Simulation summary

cubic AlSb (F$\bar{4}$3m, no. 216) was studied in DFT-PBEsol, where its cell volume equals 234.7 Å³, its number of atoms in the cell equals 8 and its volume per atom equals 29.34 Å³.
tetragonal LiCuGa$_{2}$Se$_{4}$ (I$\bar{4}$, no. 82) was studied in r2SCAN+rVV10, where its volume of the conventional unit cell equals 353.6 Å³ and its number of atoms in the cell equals 16.